Computed values

YSc2As3 (Immm)
functional: DFT (r2SCAN)
Y 4d PDOS at EF (states/eV/Y atom): 0.11
Sc 3d PDOS at EF (states/eV/Sc atom): 0.12
As 4s PDOS at EF (states/eV/As atom): 0.00
As 4p PDOS at EF (states/eV/As atom): 0.075

Rh3As2 (P-4m2)
functional: DFT (r2SCAN)
Rh 4d PDOS at EF (states/eV/Rh atom): 0.54
As 4s PDOS at EF (states/eV/As atom): 0.054
As 4p PDOS at EF (states/eV/As atom): 0.24

Rb2Mg3SnAs4 (Cm)
functional: r2SCAN+rVV10
Sn 5s PDOS at EF (states/eV/Sn atom): 0.005
Sn 5p PDOS at EF (states/eV/Sn atom): 0.003
As 4s PDOS at EF (states/eV/As atom): 0.001
As 4p PDOS at EF (states/eV/As atom): 0.026

FeNb2VSe10 (Pm)
functional: r2SCAN+rVV10
Fe 3d PDOS at EF (states/eV/Fe atom): 0.57
Nb 4d PDOS at EF (states/eV/Nb atom): 0.52
V 3d PDOS at EF (states/eV/V atom): 0.50
Se 4p PDOS at EF (states/eV/Se atom): 0.23